Computed values

At the G0W0@r²SCAN level, GaHf₂N (P6₃/mmc, hexagonal) shows a G0W0 electron lifetime at 2 eV of 8.6 fs, an electron λ_inel (2 eV, G₀W₀) of 4.0 nm, an electron λ_inel (5 eV, G₀W₀) of 0.8 nm, a hot-hole lifetime at 2 eV (G0W0) of 9.3 fs and a hole IMFP at 2 eV (G0W0) of 2.77 nm.
At the G0W0@r²SCAN level, Ga₃Sr₂ (Cmcm, orthorhombic) (start: r²SCAN) shows a G0W0 electron lifetime at 2 eV of 4.0 fs, an electron λ_inel (2 eV, G₀W₀) of 2.1 nm, a hot-hole lifetime at 2 eV (G0W0) of 1.7 fs, a hole IMFP at 2 eV (G0W0) of 0.8 nm and an electron λ_inel (5 eV, G₀W₀) of 0.74 nm.
At the G0W0@r²SCAN level, AlTi₃C₄ (Pm3̄m, cubic) shows a G0W0 electron lifetime at 2 eV of 20.5 fs, an electron λ_inel (2 eV, G₀W₀) of 11.6 nm, an electron λ_inel (5 eV, G₀W₀) of 1.5 nm, a hot-hole lifetime at 2 eV (G0W0) of 5.2 fs and a hole IMFP at 2 eV (G0W0) of 1.9 nm.